DFT results

crystal & symmetry & method & result \\
\hline
magnesium yttrium copper silicide (Mg3Y3CuSi2) & P-62m, #189 & PET-MAD-S 1.6 (machine-learned potential) & G_Hill 49.92 GPa; Young's modulus E in the Hill approximation 119.5 GPa; elastic tensor component C11 123.5 GPa; elastic tensor component C12 21.71 GPa; elastic tensor component C13 48.92 GPa; elastic tensor component C33 106.8 GPa \\
cesium tin hydride (CsSnH) & P21/m, #11 & PET-MAD-S 1.6 (machine-learned potential) & G_Hill 7.73 GPa; Young's modulus E in the Hill approximation 19.00 GPa; VRH Poisson's ratio 0.229; longitudinal sound velocity v_l (polycrystalline) 2.322 km/s; polycrystalline transverse sound velocity 1.376 km/s; Debye temperature from elastic constants 139.7 K \\
titanium tin nitride (Ti3SnN) & Cmcm, #63 & SevenNet-0 (machine-learned potential) & G_Hill 44.13 GPa; Young's modulus E in the Hill approximation 119.5 GPa; highest zone-center phonon frequency of the computed cell 469.9 cm^-1; VRH Poisson's ratio 0.354; longitudinal sound velocity v_l (polycrystalline) 5.704 km/s; polycrystalline transverse sound velocity 2.709 km/s \\
Sc-Rh-Zn-Cd compound ScRhZn3Cd & R3m, #160 & PET-OMAD-S (machine-learned potential) & G_Hill 64.78 GPa; Young's modulus E in the Hill approximation 165.6 GPa; highest zone-center phonon frequency of the computed cell 331.6 cm^-1; VRH Poisson's ratio 0.279; longitudinal sound velocity v_l (polycrystalline) 5.052 km/s; polycrystalline transverse sound velocity 2.799 km/s \\